DFT results

With HSE, we obtain for LiSi2As3 (Imm2, orthorhombic) a unit cell volume of 257.2 Å³, a number of formula units Z of 2 and a volume per atom of 21.44 Å³.

With r²SCAN, we obtain for TiVMo2C4 (P-3m1, trigonal) a cell volume V of 78.80 Å³ and a number of atoms in the cell of 8.

Calculations on AuGaSe2 (P-4m2, tetragonal) with r2SCAN+D4 yield a unit cell volume (4 atoms) of 97.13 Å³ and a volume per atom of 24.28 Å³.

Calculations on Cs3SbTe3 (R3m, rhombohedral) with r²SCAN yield a conventional cell volume (hexagonal axes, Z = 3) of 1020 Å³.

Calculations on cubic GaP with GGA-PBEsol yield a cell volume (Z = 4) of 160.9 Å³.

Calculations on tetragonal LaC2 with rev-vdW-DF2 yield a unit-cell volume (Z = 2) of 100.8 Å³.

Calculations on Ti3Mn2N (R32, rhombohedral) with r²SCAN yield a conventional cell volume (hexagonal axes) of 956.9 Å³, a number of atoms in the cell of 72 and a volume per atom of 13.29 Å³.

With r²SCAN, we obtain for Cu3SnS4 (P-43m, cubic) a cell volume V of 153.7 Å³, a number of formula units Z of 1 and a volume per atom of 19.21 Å³.

Calculations on CeHfO4 (I41/a, tetragonal) with r²SCAN yield a unit cell volume of 298.8 Å³, a number of atoms in the cell of 24 and a volume per atom of 12.45 Å³.

Calculations on CuV2Se4 (Fd-3m, cubic) with GGA-PBEsol yield a volume of the unit cell of 1082 Å³ and a number of atoms in the cell of 56.

Calculations on Ac2PdTe4 (P4/mmm, tetragonal) with r2SCAN+rVV10 yield a cell volume of 246.9 Å³ and a number of atoms in the cell of 7.

Calculations on Na3NiSn3O8 (R-3m, rhombohedral) with r2SCAN+U yield a unit cell volume (hexagonal axes, Z = 3) of 578.2 Å³.

Calculations on GeC2N4 (Pn-3m, cubic) with GGA-PBEsol yield a unit cell volume (Z = 2) of 324.6 Å³.

With PET-OMAD-S (machine-learned potential), we obtain for SrCd3C4N8 (R-3m, rhombohedral) a cell volume V (hexagonal axes) of 663.8 Å³ and a number of formula units Z of 3.

With rVV10, we obtain for ZrSnS4 (P21/m, monoclinic) a cell volume of 282.5 Å³ and a number of atoms in the cell of 12.

With EAM (force field), we obtain for Co2NiPd (P4/nmm, tetragonal) a unit cell volume of 96.60 Å³, a number of atoms in the cell of 8 and a volume per atom of 12.08 Å³.

With r²SCAN, we obtain for InGa2As3 (P63mc, hexagonal) a volume of the unit cell of 295.6 Å³, a number of formula units Z of 2 and a volume per atom of 24.63 Å³.

Calculations on NiAs-type TiAs with MS2 yield a unit cell volume of 69.32 Å³, a number of atoms in the cell of 4 and a volume per atom of 17.33 Å³.

Calculations on Lu3Ni2Au (P4/mmm, tetragonal) with HISS yield a unit cell volume of 115.5 Å³ and a number of formula units Z of 1.

With GGA-PBEsol, we obtain for SnPb5Se6 (P-31m, trigonal) a conventional cell volume of 340.8 Å³, a number of formula units Z of 1 and a volume per atom of 28.40 Å³.

With HISS, we obtain for Cu2Al (Fm-3m, cubic) a cell volume V of 184.3 Å³ and a number of formula units Z of 4.

With r2SCAN+rVV10, we obtain for GdCuHg10Se4S8 (P1, triclinic) a volume of the unit cell (24 atoms) of 628.8 Å³ and a volume per atom of 26.20 Å³.

Calculations on InTaS2 (P-6m2) with rev-vdW-DF2 yield a volume of the conventional unit cell of 83.80 Å³ and a number of atoms in the cell of 4.

With r²SCAN, we obtain for SrCuScTeS2 (Cmcm, orthorhombic) a unit cell volume (24 atoms) of 575.5 Å³.

Calculations on Ba2NiAlN3 (P21/c, monoclinic) with r²SCAN yield a unit cell volume (Z = 8) of 1028 Å³ and a volume per atom of 18.35 Å³.

Calculations on Ta2WRu (P4/mmm) with r²SCAN yield a cell volume (Z = 1) of 65.05 Å³.

Calculations on Ba2Sr2Ca (Immm, orthorhombic) with r²SCAN yield a conventional cell volume of 568.1 Å³, a number of formula units Z of 2 and a volume per atom of 56.81 Å³.

Calculations on perovskite YRuO3 with r²SCAN yield a conventional cell volume of 228.6 Å³ and a number of formula units Z of 4.

With r2SCAN+rVV10, we obtain for Mg2TiCN4 (Cm, monoclinic) a unit cell volume (Z = 2) of 163.5 Å³ and a volume per atom of 10.22 Å³.

With revTPSS, we obtain for rock-salt ZrN a cell volume V of 96.23 Å³ and a number of formula units Z of 4.

Calculations on BiZnS2Cl (Pnma, orthorhombic) with r²SCAN yield a unit cell volume of 434.2 Å³, a number of atoms in the cell of 20 and a volume per atom of 21.71 Å³.

With rSCAN, we obtain for Sc2AlGaO6 (R3, rhombohedral) a unit-cell volume (hexagonal axes) of 305.9 Å³, a number of formula units Z of 3 and a volume per atom of 10.20 Å³.